First-principles data

r2SCAN+rVV10 run on C9H5N3 (P21/c) finished: m* of holes at 6° from the a-axis = 2.2 m_e, hole effective mass at 6° from the c* axis = 12 m_e, hole eff. mass (b direction) = 12 m_e
HSE06 run on EuGe2-type barium disilicide, sheared by +1.8% between the [0001] and [1-100] axes finished: lowest optical-branch frequency at the BZ center (negative for an imaginary mode) = 132.6 cm-1
r2SCAN+U run on Sn2MnRa3O9 (P-3m1) finished: average volume per atom = 13.9 Å³/atom
r2SCAN+rVV10 run on amorphous Ge42S58 (remark: a learned potential made the glass; this method failed its lab check; its conductivities tend to be low) finished: thermal conductivity at 600 K from Allen-Feldman theory = 0.246 W m-1 K-1
r2SCAN+rVV10 run on Cu2HgSiTe4(001) (I-42m)/Xe(100) (Fm-3m) interface finished: W_sep = 0.190 J/m², shortest nearest-neighbor distance across the interface = 3.84 Å, dipole potential step across the interface = 0.235 eV
r2SCAN+rVV10 run on In3CuP2Te2 (P-4m2), hole self-trapping (remark: no self-trapped carrier was found) finished: energy gain of the trapped state over the delocalized state = 0.00 eV
r2SCAN run on RuTcZr2 (Fm-3m), 99Ru Mössbauer parameters finished: Ru Mössbauer isomer shift with respect to ruthenium metal = -0.02 mm/s, nuclear quadrupole coupling constant of ruthenium = 0.00 mm/s
HSE06 run on Ta (Im-3m), +3.38% shear strain between [001] and [110] finished: calculated E_gap = 0.00 eV; vs measured: unstrained Ta (Im-3m): band gap 0 eV (a metal, no gap)
r2SCAN run on interfacial Te occupying the As site at the Pd(001)/GaAs(001) contact, 0.78 x 10^14 cm^-2 (remark: the reference site may not be converged; an idealized interface; this method failed its lab check on Si and Ge) finished: dopant energy at the interface relative to that in bulk GaAs = -0.80 eV
vdW-DF2 run on Nb3Si2 (P4/mbm), manganese substituting for niobium (Mn_Nb) (6-fold site), on 1 of 18 sublattice sites (remark: doubtful: it includes the strain energy of another functional's geometry) finished: substitutional energy = 0.93 eV
r2SCAN run on Fe3Ti2Ge (R-3m) finished: Ti atomic magnetic moment μ(Ti) = -0.94 μ_B, Fe atomic magnetic moment μ(Fe) = 2.29 μ_B
r2SCAN run on Ni2CoGe (P4/mmm) finished: Ni 3d contribution to N(EF) in states per eV per Ni atom = 0.43, Co 3d contribution to N(EF) in states per eV per Co atom = 0.47, Ge 4s contribution to N(EF) in states per eV per Ge atom = 0.018, Ge 4p contribution to N(EF) in states per eV per Ge atom = 0.15